compound	space group	system	theory	remark	result
La2SiO5	C2/c	holes	HSE06+SOC	-	thermopower S with 1e+18 carriers/cm³ at 600 K 705 μV K⁻¹; thermopower S with 1e+19 carriers/cm³ at 600 K 507 μV K⁻¹; thermopower S with 1e+20 carriers/cm³ at 600 K 309 μV K⁻¹; thermopower S with 1e+21 carriers/cm³ at 600 K 113 μV K⁻¹
AlInO$_{2}$	R-3m, No. 166	holes	HSE06+SOC	-	thermopower S with 1e+18 carriers/cm³ at 600 K 242 μV K⁻¹; thermopower S with 1e+19 carriers/cm³ at 600 K 235 μV K⁻¹; thermopower S with 1e+20 carriers/cm³ at 600 K 64 μV K⁻¹
PdNb$_{2}$S$_{5}$	C2/m, No. 12	holes	r2SCAN+SOC	The undoped crystal's own electrons and holes change the coefficient by 10 μV/K or more up to 10²¹ per cm³ at 300 K, up to 10²¹ at 600 K and up to 10²¹ at 900 K, and the second set's often at heavier doping and lower temperature too. Those values, of which some even have their sign reversed, hang on the overlap, and on giving electrons and holes the same relaxation time. r2SCAN can close a real gap. HSE06 gives these bands no gap	thermopower S with 1e+18 carriers/cm³ at 600 K -9 μV K⁻¹; thermopower S with 1e+19 carriers/cm³ at 600 K -9 μV K⁻¹; thermopower S with 1e+20 carriers/cm³ at 600 K -6 μV K⁻¹; thermopower S with 1e+21 carriers/cm³ at 600 K 13 μV K⁻¹
pyrite-type PbO2	Pa-3	holes	r2SCAN+SOC	The undoped crystal's own electrons and holes change the coefficient by 10 μV/K or more up to 10²¹ per cm³ at 300 K, up to 10²¹ at 600 K and up to 10²¹ at 900 K, and the second set's often at heavier doping and lower temperature too. Those values, of which some even have their sign reversed, hang on the overlap, and on giving electrons and holes the same relaxation time. r2SCAN can close a real gap. HSE06 gives these bands no gap	thermopower S with 1e+18 carriers/cm³ at 600 K -22 μV K⁻¹; thermopower S with 1e+19 carriers/cm³ at 600 K -19 μV K⁻¹; thermopower S with 1e+20 carriers/cm³ at 600 K 12 μV K⁻¹; thermopower S with 1e+21 carriers/cm³ at 600 K 150 μV K⁻¹
BeZnS$_{2}$	P-4m2, No. 115	electron carriers	HSE06+SOC	-	thermopower S with 1e+18 carriers/cm³ at 600 K -581 μV K⁻¹; thermopower S with 1e+19 carriers/cm³ at 600 K -384 μV K⁻¹; thermopower S with 1e+20 carriers/cm³ at 600 K -200 μV K⁻¹; thermopower S with 1e+21 carriers/cm³ at 600 K -66 μV K⁻¹
GeAs$_{4}$Te$_{7}$	P-3m1, No. 164	holes	r2SCAN+SOC	The undoped crystal's own electrons and holes change the coefficient by 10 μV/K or more up to 10¹⁸ per cm³ at 300 K, up to 10¹⁹ at 600 K and up to 10²⁰ at 900 K, and the second set's often at heavier doping and lower temperature too. Those values, of which some even have their sign reversed, hang on the gap, and on giving electrons and holes the same relaxation time. r2SCAN usually makes a gap too narrow	thermopower S with 1e+19 carriers/cm³ at 600 K 170 μV K⁻¹; thermopower S with 1e+20 carriers/cm³ at 600 K 172 μV K⁻¹; thermopower S with 1e+21 carriers/cm³ at 600 K 38 μV K⁻¹
TaAg$_{3}$Ca$_{2}$O$_{6}$	C2/m, No. 12	holes	r2SCAN+SOC	-	thermopower S with 1e+18 carriers/cm³ at 600 K 842 μV K⁻¹; thermopower S with 1e+19 carriers/cm³ at 600 K 644 μV K⁻¹; thermopower S with 1e+20 carriers/cm³ at 600 K 445 μV K⁻¹; thermopower S with 1e+21 carriers/cm³ at 600 K 246 μV K⁻¹
Mg$_{6}$SiO$_{8}$	Fm-3m, No. 225	holes	HSE06+SOC	-	thermopower S with 1e+18 carriers/cm³ at 600 K 859 μV K⁻¹; thermopower S with 1e+19 carriers/cm³ at 600 K 661 μV K⁻¹; thermopower S with 1e+20 carriers/cm³ at 600 K 462 μV K⁻¹; thermopower S with 1e+21 carriers/cm³ at 600 K 263 μV K⁻¹
LiTi$_{2}$(PO$_{4}$)$_{3}$ (lithium titanium phosphate)	R-3c, No. 167	holes	r2SCAN+SOC	-	thermopower S with 1e+18 carriers/cm³ at 600 K 690 μV K⁻¹; thermopower S with 1e+19 carriers/cm³ at 600 K 492 μV K⁻¹; thermopower S with 1e+20 carriers/cm³ at 600 K 296 μV K⁻¹; thermopower S with 1e+21 carriers/cm³ at 600 K 116 μV K⁻¹
MoBa$_{3}$O$_{6}$	P2$_{1}$/c, No. 14	electron carriers	HSE06+SOC	-	thermopower S with 1e+18 carriers/cm³ at 600 K -656 μV K⁻¹; thermopower S with 1e+19 carriers/cm³ at 600 K -459 μV K⁻¹; thermopower S with 1e+20 carriers/cm³ at 600 K -269 μV K⁻¹; thermopower S with 1e+21 carriers/cm³ at 600 K -105 μV K⁻¹